Simulation summary

monoclinic Ga11AuBi12O48 (C2/m) / HSE06 / unit cell volume 1696 Å³ / number of formula units Z 2 / volume per atom 11.78 Å³
antifluorite K2S / PET-MAD (a learned potential that was trained on r2SCAN), at its own relaxed structure and not DFT's / conventional cell volume 403.0 Å³ / number of formula units Z 4 / volume per atom 33.58 Å³
tetragonal KN3 (I4/mcm) / r²SCAN / conventional cell volume 261.1 Å³ / number of atoms in the cell 16 / volume per atom 16.32 Å³
ZrIrSn (P-62m) / r²SCAN / cell volume V (Z = 3) 173.7 Å³
monoclinic PdTl2Br5Cl (Cm) / r2SCAN+rVV10 / cell volume V (Z = 2) 513.2 Å³ / volume per atom 28.51 Å³
monoclinic MgLi4O3 (C2/c) / HSEsol / unit cell volume 570.2 Å³ / number of formula units Z 8 / volume per atom 8.910 Å³
tetragonal Au4NiY5 (P4/mmm) / r2SCAN+rVV10 / unit-cell volume (10 atoms) 220.1 Å³
tetragonal Zn2NiSc3 (P4/mmm) / PBEsol / unit cell volume (6 atoms) 102.1 Å³
orthorhombic In8Ir2CaSr (Pmm2) / PET-MAD-S 1.6 (machine-learned potential) / volume of the conventional unit cell 283.9 Å³ / number of formula units Z 1 / volume per atom 23.66 Å³
monoclinic HfScLaO5 (C2/c) / PBE / unit cell volume 494.1 Å³ / number of formula units Z 4
trigonal Zn4S3O (P3m1) / MACE-MPA-0 (machine-learned potential) / cell volume 145.5 Å³ / number of atoms in the cell 8
α-Fe2O3 (R-3c) / LAK / unit cell volume (hexagonal axes, 30 atoms) 307.8 Å³ / volume per atom 10.26 Å³
rhombohedral PtFe (R-3m) / PET-OMat-S (machine-learned potential) / cell volume (hexagonal axes, Z = 3) 84.39 Å³ / volume per atom 14.06 Å³
monoclinic HoNa3Cl6 (P2_1/c) / r2SCAN+rVV10 / unit-cell volume 480.0 Å³ / number of atoms in the cell 20
Na2AlGaSe4 (I-42m) / SevenNet-l3i5+D3(BJ) (machine-learned potential) / unit-cell volume 351.5 Å³ / number of atoms in the cell 16
tetragonal Cu5Co3 (P4mm) / r²SCAN / conventional cell volume (Z = 1) 90.67 Å³
B1 KH / PET-MAD (a learned potential that was trained on r2SCAN), at its own relaxed structure and not DFT's / cell volume 179.0 Å³ / number of formula units Z 4
tetragonal In2B3N5 (I-4m2) / r²SCAN / cell volume (Z = 2) 181.9 Å³
LiCuVO4 (Imma) / MACE-MPA-0 (machine-learned potential) / unit cell volume (28 atoms) 301.2 Å³ / volume per atom 10.76 Å³
MgAuBi (P4/nmm) / PBEsol / cell volume 140.8 Å³ / number of formula units Z 2
monoclinic Sn4Ir4CuZn (C2/m) / HSE06 / conventional cell volume 356.9 Å³ / number of formula units Z 2
CoFePt3Ni3 (P-4m2) / PBE / conventional cell volume 103.9 Å³ / number of atoms in the cell 8
monoclinic V2Cu6S4Te3Se (Cm) / PET-MAD-S 1.6 (machine-learned potential) / volume of the unit cell 706.6 Å³ / number of formula units Z 2 / volume per atom 22.08 Å³
NbSe2 (Pa-3) / r2SCAN+D3(BJ) / unit cell volume (Z = 4) 257.5 Å³ / volume per atom 21.46 Å³
tetragonal NbTaCN (P4/mmm) / PET-OMAD-S (machine-learned potential) / conventional cell volume (4 atoms) 42.86 Å³
rhombohedral Ge2Sb4Se3 (R-3m) / r2SCAN+rVV10 / conventional cell volume (hexagonal axes, Z = 3) 746.5 Å³
orthorhombic VNbO4 (Pna2_1) / r2SCAN+rVV10 / unit cell volume (24 atoms) 259.7 Å³
orthorhombic SnPN3 (Amm2) / r²SCAN / unit-cell volume 137.2 Å³ / number of formula units Z 2
hexagonal Ga12SrO19 (P6_3mc) / HSE06 / volume of the conventional unit cell 665.0 Å³ / number of formula units Z 2
cubic AlTcHf2 (Fm-3m) / r²SCAN / unit-cell volume 287.5 Å³ / number of atoms in the cell 16 / volume per atom 17.97 Å³
SrB2ZrS3O3 (P1) / HSE06 / conventional cell volume 167.4 Å³ / number of atoms in the cell 10
Rb2Na2MgCd3Bi4 (Fmm2) / PET-MAD-S 1.6 (machine-learned potential) / volume of the unit cell 1621 Å³ / number of atoms in the cell 48